DFT results

CaMnO4B in Pnma / r2SCAN+U / B/G: 2.00 / longitudinal sound velocity: 7.49 km s⁻¹ / sound velocity v_T (shear mode): 4.10 km s⁻¹ / Debye velocity: 4.57 km s⁻¹ / Debye temperature θ_D: 613 K / lower limit of lattice thermal conductivity: 1.8 W/(m·K)
AuAgTeS3 in P2_1/m / r2SCAN / B/G: 2.09 / longitudinal sound velocity: 2.97 km s⁻¹ / sound velocity v_T (shear mode): 1.61 km s⁻¹ / Debye velocity: 1.79 km s⁻¹ / Debye temperature θ_D: 187 K / lower limit of lattice thermal conductivity: 0.42 W/(m·K)
silicon oxide phosphate (Si5O(PO4)6) in R-3 / r2SCAN / B/G: 1.24 / longitudinal sound velocity: 8.11 km s⁻¹ / sound velocity v_T (shear mode): 5.06 km s⁻¹ / Debye velocity: 5.57 km s⁻¹ / Debye temperature θ_D: 724 K / lower limit of lattice thermal conductivity: 1.9 W/(m·K)
Ca3ZnGa3 in C2/m / r2SCAN (remark: metallic, and in good metals electrons carry most of the heat) / B/G: 1.59 / longitudinal sound velocity: 4.66 km s⁻¹ / sound velocity v_T (shear mode): 2.73 km s⁻¹ / Debye velocity: 3.02 km s⁻¹ / Debye temperature θ_D: 313 K / lower limit of lattice thermal conductivity: 0.68 W/(m·K)